DFT results

DFT-r2SCAN gives Pt as a dilute alloying solute in PtW15C16 (Fmm2) a heat of solution of the dopant of 3.06 eV, a heat of solution of the dopant at saturation of 3.40 eV, a change of volume by one atom of the dopant of 0.8 Å³ and a binding energy of the dopant with a vacancy of 1.25 eV.